Computed values

At the MACE-MPA-0 (machine-learned potential) level, HZO in Pc shows a volume of the unit cell of 138.5 Å³ and a number of atoms in the cell of 12.